isotropic Eliashberg theory in r2SCAN gives cubic Ho4NiGa12 (Im-3m) an isotropic Eliashberg T_c of 0.0 K.
isotropic Eliashberg theory in r2SCAN gives NdPt2B2C (I4/mmm) an isotropic Eliashberg T_c of 13.5 K.